DFT results

Zr3ScSi4 in Imm2 was studied in PET-MAD-S 1.6 (machine-learned potential), where its volume of the unit cell (Z = 2) equals 284.1 Å³.

Within r2SCAN, GaIr4La2Ge3 in P-4m2 is found to have a cell volume (10 atoms) of 187.0 Å³ and a volume per atom of 18.70 Å³.

Within PBEsol+U, KLaSi2O6 in Fm-3m is found to have a unit-cell volume (40 atoms) of 390.4 Å³.

Zr2W2N3 in C2/m was studied in HISS, where its volume of the conventional unit cell equals 169.8 Å³, its number of formula units Z equals 2 and its volume per atom equals 12.13 Å³.

Within r2SCAN, La3FeC3 in Cmcm (remark: doubtful) is found to have a volume of the conventional unit cell (28 atoms) of 520.1 Å³.

Within r2SCAN, Ni12Ge3Si in P4/mmm is found to have a unit cell volume of 173.9 Å³ and a number of atoms in the cell of 16.

SnMgPAs in I212121 was studied in PBEsol, where its cell volume (Z = 4) equals 417.7 Å³.

HfSiO4 (hafnium silicate) in Cmmm was studied in PET-OMat-S+D3(BJ) (machine-learned potential), where its volume of the conventional unit cell equals 122.3 Å³ and its number of formula units Z equals 2.

Within r2SCAN, GaAlSb2O8 in Cm is found to have a cell volume of 290.4 Å³ and a number of formula units Z of 2.

HfScN in P3m1 was studied in PBEsol, where its cell volume V (Z = 1) equals 46.19 Å³.

BeCdSSe in P3m1 was studied in PBEsol, where its unit cell volume (4 atoms) equals 81.88 Å³ and its volume per atom equals 20.47 Å³.

Within MACE-MPA-0 (machine-learned potential), WZr4C5 in R-3m is found to have a cell volume V (hexagonal axes, 30 atoms) of 376.8 Å³.

Al3Rh in P63/mmc was studied in HSE06, where its volume of the unit cell equals 120.6 Å³ and its number of atoms in the cell equals 8.

Within r2SCAN+U, Mn5SbP6O24 in P1 is found to have a unit-cell volume of 448.9 Å³ and a number of atoms in the cell of 36.

Cd2SiO4 (cadmium orthosilicate) in Pbam was studied in SevenNet-l3i5 (machine-learned potential), where its cell volume (Z = 2) equals 158.0 Å³.

Within r2SCAN, Sc5Rh in C2/m is found to have a unit cell volume (Z = 2) of 265.6 Å³ and a volume per atom of 22.13 Å³.

Within r2SCAN+rVV10, RbRhSn3 in P63/mmc is found to have a cell volume of 254.4 Å³ and a number of atoms in the cell of 10.

Within r2SCAN+rVV10, NbOTe4Cl4 in P-1 is found to have a unit-cell volume (Z = 4) of 1156 Å³.

CdMgS2 in P3m1 was studied in PBE, where its conventional cell volume equals 97.84 Å³, its number of formula units Z equals 1 and its volume per atom equals 24.46 Å³.

Within PET-OMat-S (machine-learned potential), Cd2SSe in R3m is found to have a cell volume (hexagonal axes) of 335.7 Å³ and a number of formula units Z of 3.

Cu3AsSe4 in P-43m was studied in r2SCAN, where its unit cell volume equals 171.7 Å³, its number of formula units Z equals 1 and its volume per atom equals 21.47 Å³.

Within PBE, Cr2O5B in C2/c is found to have a unit cell volume (32 atoms) of 291.2 Å³ and a volume per atom of 9.100 Å³.

Within r2SCAN+rVV10, InTlO2Cl2 in P2/c is found to have a conventional cell volume of 240.7 Å³, a number of formula units Z of 2 and a volume per atom of 20.06 Å³.

Within PBE, Np2AsPo in R-3m is found to have a conventional cell volume (hexagonal axes, Z = 6) of 697.7 Å³ and a volume per atom of 29.07 Å³.